Computed values

Within r2SCAN, Fe6GeSi (P4/mmm) is found to have an EFG tensor eigenvalue V_zz for Ge of -1.18 ×10²¹ V/m², a η_Q(Ge) of 0.00, a modulus of the germanium nuclear quadrupole coupling e²Qq/h of 5.61 MHz, a Ge NQR frequency ν_NQR (highest line) of 0.934 MHz, an EFG tensor eigenvalue V_zz for Si of -0.28 ×10²¹ V/m² and a η_Q(Si) of 0.00.
Within r²SCAN+rVV10, a self-trapped hole in BaGeSiS4 (P21/m) is found to have an E_ST of 0.30 eV, a trap level above the valence band edge of 0.79 eV, a structural distortion energy ΔE_dist of 0.49 eV and a barrier height for site-to-site hopping of 0.06 eV.
Within r²SCAN+U, FeAu2InO6 (C2/c) is found to have a formation energy relative to the convex hull of 70 meV per atom, a ρ of 9.05 g/cc and a formation energy with SOC of -0.995 eV atom⁻¹.
Within HSE06, strontium at the hafnium position paired with titanium at the hafnium position (Sr_Hf–Ti_Hf) in monoclinic hafnia (P21/c) (remark: the host may rearrange around Sr_Hf–Ti_Hf(+1); a lower state of Sr_Hf–Ti_Hf(+1) may be missing) is found to have a magnetic moment (q = +1) of 1 μ_B.